First-principles data

Sr2Zn5Sn3 (space group P4mm) | DFT-r2SCAN | 4d-projected local density of states at the Fermi level per eV per strontium atom 0.30 | 3d-projected local density of states at the Fermi level per eV per zinc atom 0.008 | 5s-projected local density of states at the Fermi level per eV per tin atom 0.021 | 5p-projected local density of states at the Fermi level per eV per tin atom 0.35
BaAgGa11 (space group C2/m) | DFT-r2SCAN | 5d-projected local density of states at the Fermi level per eV per barium atom 0.30 | 4d-projected local density of states at the Fermi level per eV per silver atom 0.066 | 4s-projected local density of states at the Fermi level per eV per gallium atom 0.099 | 4p-projected local density of states at the Fermi level per eV per gallium atom 0.25
Ba2Ag2Au (space group Amm2) | DFT-r2SCAN | 5d-projected local density of states at the Fermi level per eV per barium atom 0.79 | 4d-projected local density of states at the Fermi level per eV per silver atom 0.029 | 5d-projected local density of states at the Fermi level per eV per gold atom 0.045
Sr2ZnScO5 (space group Cmc2_1) | DFT-r2SCAN | 4d-projected local density of states at the Fermi level per eV per strontium atom 0.042 | 3d-projected local density of states at the Fermi level per eV per zinc atom 0.25 | 3d-projected local density of states at the Fermi level per eV per scandium atom 0.039 | 2p-projected local density of states at the Fermi level per eV per oxygen atom 0.82
Sr3Ni4In2 (space group C2/m) | DFT-r2SCAN | 4d-projected local density of states at the Fermi level per eV per strontium atom 0.39 | 3d-projected local density of states at the Fermi level per eV per nickel atom 0.69 | 5s-projected local density of states at the Fermi level per eV per indium atom 0.050 | 5p-projected local density of states at the Fermi level per eV per indium atom 0.73
MnPd5Au2 (space group Pbam) | DFT-r2SCAN | 3d-projected local density of states at the Fermi level per eV per manganese atom 0.11 | 4d-projected local density of states at the Fermi level per eV per palladium atom 0.64 | 5d-projected local density of states at the Fermi level per eV per gold atom 0.11
PtAu3Ga2 (space group Cmc2_1) | DFT-r2SCAN | 5d-projected local density of states at the Fermi level per eV per platinum atom 0.20 | 5d-projected local density of states at the Fermi level per eV per gold atom 0.074 | 4s-projected local density of states at the Fermi level per eV per gallium atom 0.092 | 4p-projected local density of states at the Fermi level per eV per gallium atom 0.31
B2 NiBe | DFT-r2SCAN | 3d-projected local density of states at the Fermi level per eV per nickel atom 0.75
Hf3Ru2Au (space group P4/mmm) | DFT-r2SCAN | 5d-projected local density of states at the Fermi level per eV per hafnium atom 0.50 | 4d-projected local density of states at the Fermi level per eV per ruthenium atom 0.19 | 5d-projected local density of states at the Fermi level per eV per gold atom 0.12
Y2CrIr3 (space group R-3m) | DFT-r2SCAN | 4d-projected local density of states at the Fermi level per eV per yttrium atom 0.38 | 3d-projected local density of states at the Fermi level per eV per chromium atom 1.15 | 5d-projected local density of states at the Fermi level per eV per iridium atom 0.46
Mg2PtAg (space group Pmmm) | DFT-r2SCAN | 5d-projected local density of states at the Fermi level per eV per platinum atom 0.23 | 4d-projected local density of states at the Fermi level per eV per silver atom 0.030
CaNi5Al7 (space group Imm2) | DFT-r2SCAN | 3d-projected local density of states at the Fermi level per eV per calcium atom 0.45 | 3d-projected local density of states at the Fermi level per eV per nickel atom 0.54 | 3p-projected local density of states at the Fermi level per eV per aluminum atom 0.35